| crystal | symmetry | case | functional | εzz (z normal to the (110) plane) [%] |
|---|---|---|---|---|
| RuO2 | P42/mnm | -0.5% biaxial strain in the (110) plane | DFT (r2SCAN) | 0.253 |